{"formula": "Cu2In2Se3S", "sg": "C2", "case": "(110) surface, ending in Se over In, from the bulk band edges", "xc": "HSE06", "surface ionization energy [eV]": 5.65}